First-principles data

## AgAlSnTe₄ (I-4, No. 82)
r2SCAN+rVV10 results
mass density: 5.51 g/cm^3
energy relative to competing phases: 10 meV/atom
E_coh per atom: 3.22 eV per atom

## CaCrN2 (P4/nmm)
PBE results
mass density: 4.00 g/cm^3
energy relative to competing phases: 104 meV/atom
E_coh per atom: 4.92 eV per atom
DOS(EF): 0.24 per eV per atom